DFT results

## triclinic RaCa7Nb8O24(O2)4 (P1)
r²SCAN results
calculated density: 4.19 g/cm^3
energy relative to competing phases: 87 meV/atom
cohesive energy per atom: 6.14 eV per atom

## monoclinic LaAu11Al (C2/m)
r²SCAN results
calculated density: 15.7 g/cm^3

## hexagonal UPd2Al3 (P6/mmm)
r²SCAN results
calculated density: 8.33 g/cm^3
energy relative to competing phases: -31 meV/atom
cohesive energy per atom: 4.80 eV per atom
density of states at the Fermi level: 0.31 per eV per atom

## eta-aluminium trifluoride
r²SCAN results
calculated density: 2.49 g/cm^3
energy relative to competing phases: 20 meV/atom
cohesive energy per atom: 5.41 eV per atom
measured: AlF3 (R-3c): cohesive energy 2067.5 kJ/mol (298.15 K, enthalpy of atomisation at 298 K); AlF3 (trigonal, R-3c): density 3.1 g/cm³

## hexagonal Nb4Fe3 (P6/mmm)
r²SCAN results
calculated density: 8.42 g/cm^3
energy relative to competing phases: 20 meV/atom
cohesive energy per atom: 5.68 eV per atom
density of states at the Fermi level: 0.91 per eV per atom

## Sc2Pt6B (R-3m)
r²SCAN results
calculated density: 15.40 g/cm^3
energy relative to competing phases: 34 meV/atom
cohesive energy per atom: 6.39 eV per atom
density of states at the Fermi level: 0.33 per eV per atom

## trigonal CsMo3O8 (P-3m1)
r²SCAN+U results
calculated density: 3.83 g/cm^3
energy relative to competing phases: -1 meV/atom

## orthorhombic ZrGe2O6 (Pbcn)
r²SCAN+rVV10 results
calculated density: 6.22 g/cm^3
energy relative to competing phases: 32 meV/atom
cohesive energy per atom: 5.99 eV per atom

## tetragonal ordered PbSe0.5S0.5 (P4/nmm), 2:2 superlattice
GGA-PBEsol results
calculated density: 8.050 g/cm^3
average nearest-neighbor distance: 2.956 Å
a: 4.245 Å
c-axis length: 12.03 Å
mean nearest-neighbour (NN) distance of selenium for a coordination number of 6: 3.024 Å
mean nearest-neighbour (NN) distance of sulfur for a coordination number of 6: 2.984 Å

## orthorhombic Co3Ga (Immm)
GGA-PBEsol results
calculated density: 9.099 g/cm^3
average nearest-neighbor distance: 2.439 Å
a: 2.885 Å
lattice parameter b: 3.933 Å
c-axis length: 7.928 Å
average Co-site bond length (14 nearest neighbors): 2.607 Å

## monoclinic Sr2CoO3Br (P2_1/m)
r²SCAN+U+rVV10 results
calculated density: 5.19 g/cm^3
energy relative to competing phases: -3 meV/atom

## Bi4InSe7 (P-3m1)
r²SCAN+rVV10 results
calculated density: 7.32 g/cm^3
energy relative to competing phases: 39 meV/atom
cohesive energy per atom: 3.07 eV per atom
density of states at the Fermi level: 0.63 per eV per atom